| compound | symmetry | theory | result |
|---|---|---|---|
| MnP$_{2}$S$_{6}$ | C2, monoclinic | r2SCAN+rVV10 | elastic stiffness C46 -0.5 GPa |
| Sr2CaRh2 | Immm | r²SCAN | elastic stiffness C44 11.5 GPa; elastic stiffness C55 30.5 GPa; elastic stiffness C66 19.7 GPa |